Simulation summary

crystal & symmetry & theory & remark & result \\
\hline
SrAg2 & Imma & r2SCAN+rVV10 & - & elongation of the equilibrium crystal habit 1.05; Wulff shape flatness 1.15; area fraction of the dominant facet family in the Wulff shape 40 %; mean specific surface energy of the Wulff polyhedron 0.816 J m⁻²; ΔE$_f$ (5 nm particle) -0.101 eV/atom; sphericity (Wulff construction) 0.94 \\
Nd$_4$Cu(TeO$_3$)$_5$Cl$_3$ & C2 & r2SCAN & - & electron effective mass m* 2.90 m_e \\
NbCuZnGa & Pmmm & r2SCAN & - & DOS at E$_F$ 0.37 per eV per atom \\
Ba2ZnCuP2 & P-6m2 & LDA & - & near-Fermi-level density of states (DOS, window half-width ≈ 0.2 eV) 0.528 states/eV per atom; maximum spin magnetic moment on a single atom 0.000 μB \\
Li$_2$BaTcCl$_8$ & P$\bar{1}$ & r2SCAN+rVV10 & - & energy above the hull (EAH) 72 meV/atom; cohesive energy (E$_{coh}$) 3.74 eV/atom; crystal density 2.97 g/cm^3 \\
PaBN & Cmcm & r2SCAN & - & modulus of rigidity 153 GPa; Young's modulus E 378 GPa \\
V$_{12}$Pt$_3$Si & Pmmm & r2SCAN & - & real part of the dielectric constant at a wavelength of 633 nm -6.7; imaginary permittivity ε″ at 633 nm 42 \\
CrCu$_3$ & Pm$\bar{3}$m & PBEsol & not the ground state; doubtful & near-Fermi-level density of states (DOS, window half-width ≈ 0.4 eV) 2.181 states/eV per atom; spin polarisation in the vicinity of the Fermi level 5.05 % \\